Simulation summary

Task: estimate the MACE-MPA-0 (machine-learned potential) result for orthorhombic bismuth selenide [#62] (-1.5% isotropic strain within the (001) plane).
Answer: energy relative to the unstrained structure 2.003 meV/atom and half-trace of the in-plane stress tensor (compression negative) -0.725 GPa

Task: estimate the r2SCAN+rVV10 result for GaSr2GeTe5 [#36].
Answer: ⟨q_Bader⟩(Sr) 1.47 e, ⟨q_Bader⟩(Ga) 0.67 e, ⟨q_Bader⟩(Ge) 0.47 e and ⟨q_Bader⟩(Te) -0.82 e